zinc-blende CdTe (space group F-43m)
functional: Stillinger-Weber (force field)
volume of the unit cell: 275.4 Å³
number of atoms in the cell: 8

V5Ga3 (space group I4/mcm)
functional: r²SCAN
unit cell volume (32 atoms): 451.5 Å³

LaCu2SnSb (space group P4/nmm)
functional: GGA-PBEsol
cell volume: 208.4 Å³
number of formula units Z: 2

Sc3As2 (space group Pnma)
functional: r²SCAN
unit-cell volume: 409.2 Å³
number of atoms in the cell: 20